| Formula | Space group | Functional | Result |
|---|---|---|---|
| sphalerite zinc selenide | - | PBE | cell volume V (Z = 4) 188.3 Å³; volume per atom 23.54 Å³ |
| B4PN3 | Imm2 | GFN1-xTB (tight binding) | cell volume V (16 atoms) 169.2 Å³ |
| Rb3BrI2 | P4/mmm | PET-OMAD-S (machine-learned potential) | cell volume V (Z = 1) 232.3 Å³ |
| Mg4Ni6SbO12 | P1 | PBE+U | cell volume V (Z = 1) 366.4 Å³ |
| yttrium silicide (Y2Si) | Cmcm | r2SCAN | cell volume V 313.4 Å³; number of formula units Z 4 |
| cesium hexachloroantimonate (CsSbCl6) | R-3 | r2SCAN+rVV10 | cell volume V (hexagonal axes) 691.9 Å³; number of formula units Z 3 |
| scandium gallium silicide (Sc4Ga5Si3) | Cm | HISS | cell volume V (Z = 2) 421.5 Å³; volume per atom 17.56 Å³ |
| potassium gold sulfide (KAuS) | Cmcm | r2SCAN+D4 | cell volume V 321.9 Å³; number of atoms in the cell 12 |